{"formula": "Y8GeAs3Se4", "sg": "R-3m", "xc": "r2SCAN", "remark": "metallic, and in good metals electrons carry most of the heat", "K/μ": 1.50, "compressional wave velocity [km s⁻¹]": 5.16, "transverse elastic wave velocity vt [km s⁻¹]": 3.06, "average acoustic velocity [km s⁻¹]": 3.39, "Debye temperature [K]": 348, "minimal lattice thermal conductivity (k_min) [W m-1 K-1]": 0.74}
{"formula": "Ti3NiIr2GaAl2", "sg": "Amm2", "xc": "r2SCAN", "remark": "metallic, and in good metals electrons carry most of the heat", "K/μ": 1.94, "compressional wave velocity [km s⁻¹]": 5.91, "transverse elastic wave velocity vt [km s⁻¹]": 3.27, "average acoustic velocity [km s⁻¹]": 3.64, "Debye temperature [K]": 443, "minimal lattice thermal conductivity (k_min) [W m-1 K-1]": 1.2}
{"formula": "Sr2PtAg3", "sg": "Cm, monoclinic", "xc": "r2SCAN", "remark": "metallic, and in good metals electrons carry most of the heat", "K/μ": 2.98, "compressional wave velocity [km s⁻¹]": 3.27, "transverse elastic wave velocity vt [km s⁻¹]": 1.58, "average acoustic velocity [km s⁻¹]": 1.77, "Debye temperature [K]": 182, "minimal lattice thermal conductivity (k_min) [W m-1 K-1]": 0.43}